Calculated properties

Sc2CrN3 [I4/mmm], on the lattice of Sc2TiN3 by HSE → lowest zone-centre optic mode frequency (negative when imaginary) 162.7 1/cm
Ag2MnCr2S6 [C2/m], at 600 K by r²SCAN → κ$_L$ 2.8 W/(m K), monoisotopic lattice thermal conductivity 2.8 W/(m K), lattice thermal conductivity κ$_L$ for 100 nm grains 2.6 W/(m K), lattice thermal diffusivity α$_L$ 1.4 mm²/s, isochoric heat capacity per unit volume 1.96 MJ/(m³ K), heat-capacity-weighted anharmonic phonon linewidth as a percentage of frequency 6.9